Calculations on a (20-1)-oriented surface of monoclinic Cu2Mg3Sr2 [No. 12] (Mg termination above Cu, Mg and Cu) with DFT (r2SCAN) yield a work function of 3.6 eV. With DFT (r2SCAN), we obtain for a (011)-oriented surface of monoclinic NiCo2Nb2TiSi3 [No. 14] (non-spin-polarized) a work function of 4.0 eV. Calculations on a (111)-oriented surface of cubic InSr3O [No. 221] (Sr3In termination above O) with r2SCAN+rVV10 yield a work function of 3.4 eV. With DFT (r2SCAN), we obtain for the (110) surface of CaNiGe2 [Cmcm] (no spin) a work function of 3.2 eV. With r2SCAN+rVV10, we obtain for the (100) surface of LaRuCoB2 [I-4m2] (5.6 Å film) a work function of 4.0 eV. With DFT (r2SCAN), we obtain for a (101)-oriented surface of tetragonal CuPd2Mg [No. 139] a work function of 4.0 eV. Calculations on a (100)-oriented surface of tetragonal Ga4Pr9 [No. 87] (Pr termination above Pr and PrGa) with DFT (r2SCAN) yield a work function of 3.0 eV. With DFT (r2SCAN), we obtain for a (100)-oriented surface of tetragonal Nb4N5 [No. 87] (film thickness 3.4 Å) a work function of 3.0 eV. With DFT (r2SCAN), we obtain for a (10-10)-oriented surface of hexagonal Al3CuTi2 [No. 194] (film thickness 4.4 Å) a work function of 4.1 eV. Calculations on a (100)-oriented surface of monoclinic Ti3La6O5Se9 [No. 12] (half a plane of Se termination above Se and La) with DFT (r2SCAN) yield a work function of 4.9 eV. Calculations on a (10-1)-oriented surface of monoclinic PtBa4 [No. 10] (Ba termination above Ba) with r2SCAN+rVV10 yield a work function of 2.3 eV. With DFT (r2SCAN), we obtain for a (001)-oriented surface of tetragonal In3ZnLa4 [No. 123] (La termination above In, La and Zn) a work function of 3.0 eV. Calculations on a (110)-oriented surface of tetragonal AlSc2Y [No. 99] (film thickness 9.4 Å) with BEEF-vdW yield a work function of 3.3 eV. Calculations on a (010)-oriented surface of monoclinic Ni3SnP4O16 [No. 6] (O termination above O and NiSnP2O4) with DFT (r2SCAN) yield a work function of 7.1 eV. With r2SCAN+SOC, we obtain for a (010)-oriented surface of orthorhombic Al3TaTi2 [No. 65] (film thickness 11.9 Å) a work function of 4.0 eV. Calculations on a (110)-oriented surface of monoclinic Ni4Pt2Co [No. 12] (film thickness 10.0 Å) with hybrid DFT (HSE06) yield a work function of 4.3 eV.